Simulation summary

Compound	Symmetry	Theory	Mean atomic volume [A^3/atom]
V3SnC2	P6_3/mmc, hexagonal	PET-MAD-S 1.6 (machine-learned potential)	11.8